* AlPO3Se (P1): SevenNet-l3i5 (machine-learned potential) (remark: without LO-TO splitting) highest zone-center phonon 1033 cm⁻¹